Simulation summary

When SrLuF5 (space group C2/c) is calculated with r²SCAN (remark: doubtful), the directionally averaged hole effective mass (harmonic mean) is 5.587 m_0. We ran GGA-PBEsol on Ca2LiNaI6 (space group R3) and found that its computed minimum vertical band gap is 4.040 eV. We ran r²SCAN on Ca5ScZn6 (space group Cmmm) and found that its unscreened free-electron (Drude) plasma energy is 4.45 eV, its lowest of the three principal unscreened plasma energies is 4.03 eV, its ħω of the lowest plasmon is 11.79 eV, its LSPR quality factor −ε′/ε″ (λ = 633 nm) is 0.36, its αs (opaque sample) is 35 % and its visible light transmittance of a 10 nm film is 38 %. When La4Ni2Ag3 (space group P2/m) is calculated with r²SCAN, the ΔHf is -0.29 eV atom⁻¹.